Simulation summary

Crystal	Space group	Case	Theory	Result
Ca₆GaN₅	P6₃/mcm	at 600 K	r2SCAN	frequency ω at which the normalized cumulative κL of 100 nm grains reaches 50% 92 cm⁻¹; frequency ω at which the normalized cumulative κL of 100 nm grains reaches 90% 242 cm⁻¹
LiUN2	I41/amd	at 300 K	r2SCAN	frequency ω at which the normalized cumulative κL of 100 nm grains reaches 50% 79 cm⁻¹; frequency ω at which the normalized cumulative κL of 100 nm grains reaches 90% 328 cm⁻¹
Ca₆N₂Se₃	R3̄c	at 300 K	r2SCAN	frequency ω at which the normalized cumulative κL of 100 nm grains reaches 50% 67 cm⁻¹; frequency ω at which the normalized cumulative κL of 100 nm grains reaches 90% 218 cm⁻¹
BaGe(AsO₄)₂	C2/m	at 300 K	r2SCAN	frequency ω at which the normalized cumulative κL of 100 nm grains reaches 50% 99 cm⁻¹; frequency ω at which the normalized cumulative κL of 100 nm grains reaches 90% 356 cm⁻¹
CuCd2(PO4)2	P-1	at 300 K	r2SCAN	frequency ω at which the normalized cumulative κL of 100 nm grains reaches 50% 60 cm⁻¹; frequency ω at which the normalized cumulative κL of 100 nm grains reaches 90% 189 cm⁻¹
BaPt2P3	P21/c	at 600 K	r2SCAN	frequency ω at which the normalized cumulative κL of 100 nm grains reaches 50% 72 cm⁻¹; frequency ω at which the normalized cumulative κL of 100 nm grains reaches 90% 190 cm⁻¹
SiAsS	P-1	at 300 K	r2SCAN+rVV10	frequency ω at which the normalized cumulative κL of 100 nm grains reaches 50% 67 cm⁻¹; frequency ω at which the normalized cumulative κL of 100 nm grains reaches 90% 185 cm⁻¹
Mn₃PtS₈	R3̄m	at 300 K	r2SCAN+rVV10	frequency ω at which the normalized cumulative κL of 100 nm grains reaches 50% 77 cm⁻¹; frequency ω at which the normalized cumulative κL of 100 nm grains reaches 90% 164 cm⁻¹
Ba₄Mg(CN₂)₄F₂	P2₁/c	at 300 K	r2SCAN	frequency ω at which the normalized cumulative κL of 100 nm grains reaches 50% 43 cm⁻¹
LaY₂In₃Te₆	C2/m	at 300 K	r2SCAN+rVV10	frequency ω at which the normalized cumulative κL of 100 nm grains reaches 50% 32 cm⁻¹; frequency ω at which the normalized cumulative κL of 100 nm grains reaches 90% 78 cm⁻¹
SrZn₂P₂	P3̄m1	at 300 K	r2SCAN	frequency ω at which the normalized cumulative κL of 100 nm grains reaches 50% 80 cm⁻¹; frequency ω at which the normalized cumulative κL of 100 nm grains reaches 90% 119 cm⁻¹
SrVTeO₆	P312	at 300 K	r2SCAN	frequency ω at which the normalized cumulative κL of 100 nm grains reaches 50% 73 cm⁻¹; frequency ω at which the normalized cumulative κL of 100 nm grains reaches 90% 218 cm⁻¹
ScSbS₃	P2₁/m	at 300 K	r2SCAN+rVV10	frequency ω at which the normalized cumulative κL of 100 nm grains reaches 50% 57 cm⁻¹; frequency ω at which the normalized cumulative κL of 100 nm grains reaches 90% 180 cm⁻¹
Ca₂CuRuO₆	P2₁/c	at 600 K	r2SCAN	frequency ω at which the normalized cumulative κL of 100 nm grains reaches 50% 85 cm⁻¹; frequency ω at which the normalized cumulative κL of 100 nm grains reaches 90% 233 cm⁻¹
CaMnSe2	R-3m	at 600 K	r2SCAN	frequency ω at which the normalized cumulative κL of 100 nm grains reaches 50% 80 cm⁻¹; frequency ω at which the normalized cumulative κL of 100 nm grains reaches 90% 152 cm⁻¹
MgNi₂O₃	P3̄m1	at 600 K	r2SCAN+U	frequency ω at which the normalized cumulative κL of 100 nm grains reaches 50% 151 cm⁻¹; frequency ω at which the normalized cumulative κL of 100 nm grains reaches 90% 366 cm⁻¹
Hf₃SnO₈	P2	at 600 K	r2SCAN	frequency ω at which the normalized cumulative κL of 100 nm grains reaches 50% 80 cm⁻¹; frequency ω at which the normalized cumulative κL of 100 nm grains reaches 90% 301 cm⁻¹
Ta₂PdSe₂S₄	C2/m	at 600 K	r2SCAN+rVV10	frequency ω at which the normalized cumulative κL of 100 nm grains reaches 50% 59 cm⁻¹; frequency ω at which the normalized cumulative κL of 100 nm grains reaches 90% 152 cm⁻¹
Ag2Mn3S6	C2/m	at 300 K	r2SCAN	frequency ω at which the normalized cumulative κL of 100 nm grains reaches 50% 115 cm⁻¹; frequency ω at which the normalized cumulative κL of 100 nm grains reaches 90% 257 cm⁻¹
ordered Sr₀.₅Ca₀.₅Te₂	P4/nbm	at 300 K	r2SCAN+rVV10	frequency ω at which the normalized cumulative κL of 100 nm grains reaches 50% 46 cm⁻¹; frequency ω at which the normalized cumulative κL of 100 nm grains reaches 90% 85 cm⁻¹
Y₂Te₄O₁₁	C2/c	at 300 K	r2SCAN	frequency ω at which the normalized cumulative κL of 100 nm grains reaches 50% 52 cm⁻¹; frequency ω at which the normalized cumulative κL of 100 nm grains reaches 90% 196 cm⁻¹
half-Heusler ScPtSb	-	at 300 K	r2SCAN	frequency ω at which the normalized cumulative κL of 100 nm grains reaches 50% 68 cm⁻¹; frequency ω at which the normalized cumulative κL of 100 nm grains reaches 90% 145 cm⁻¹
ZnSnAsP	Cc	at 600 K	r2SCAN	frequency ω at which the normalized cumulative κL of 100 nm grains reaches 50% 56 cm⁻¹; frequency ω at which the normalized cumulative κL of 100 nm grains reaches 90% 116 cm⁻¹
MgCdS2	R3m	at 300 K	r2SCAN	frequency ω at which the normalized cumulative κL of 100 nm grains reaches 50% 83 cm⁻¹; frequency ω at which the normalized cumulative κL of 100 nm grains reaches 90% 154 cm⁻¹